Calculated properties

r²SCAN+rVV10 and r²SCAN gives MgSr2SbAs (Cmc21, #36) a mean LO phonon frequency ωLO of 23 meV.
PBEsol predicts that GaNi2Co (P4/mmm, #123) has a bulk modulus B of 205 GPa.